Simulation summary

According to PBEsol, Zn2Si2P3Sb (C2) has a unit cell volume (16 atoms) of 328.3 Å³.

At the r2SCAN+rVV10 level, Rb2TeSe2 (Cmc21) shows a unit cell volume of 689.6 Å³ and a number of atoms in the cell of 20.

According to PBEsol, MnZnGa4O8 (F-43m) has a unit cell volume (Z = 4) of 592.1 Å³.

At the r2SCAN level, YRuVO6 (Pna21) shows a unit cell volume of 402.8 Å³, a number of formula units Z of 4 and a volume per atom of 11.19 Å³.

According to r2SCAN, MnNb6O4 (P4/mmm) has a unit cell volume of 147.7 Å³ and a number of formula units Z of 1.

At the r2SCAN+rVV10 level, RbMn2AlO6 (Cmcm) shows a unit cell volume of 554.8 Å³ and a number of atoms in the cell of 40.

According to PBE, Al3N2P (P3m1) has a unit cell volume (Z = 1) of 80.83 Å³.

At the PBEsol+U level, β-Mn2V2O7 shows a unit cell volume of 277.1 Å³ and a number of formula units Z of 2.

At the HSE06 level, CuMg30AlO32 (P4/mmm) shows a unit cell volume of 592.6 Å³, a number of atoms in the cell of 64 and a volume per atom of 9.260 Å³.

According to r2SCAN, La4GePTe2 (P2/m) has a unit cell volume of 255.2 Å³ and a number of atoms in the cell of 8.

According to r2SCAN, Cr2GaN MAX phase has a unit cell volume of 93.04 Å³ and a number of formula units Z of 2.

According to r2SCAN, NaTe2O6 (C2/m) has a unit cell volume (36 atoms) of 555.8 Å³.

According to PBEsol, MgSiN2 (R-3m) has a unit cell volume (hexagonal axes, 12 atoms) of 101.2 Å³.

At the r2SCAN+D3(BJ) level, HfTa2S2Se4 (P3m1) shows a unit cell volume of 204.7 Å³ and a number of formula units Z of 1.

At the r2SCAN level, Rb3VO4 (P213) shows a unit cell volume (32 atoms) of 639.4 Å³.

According to PBEsol, CsMgTlF4 (I4mm) has a unit cell volume of 245.5 Å³ and a number of formula units Z of 2.